We ran r2SCAN+rVV10 on SrCa2US6 (space group R3) and found that its energy above the convex hull is 115 meV per atom, its cohesive energy is 5.02 eV atom⁻¹, its density is 3.76 g/cm³ and its formation energy with SOC is -1.954 eV atom⁻¹.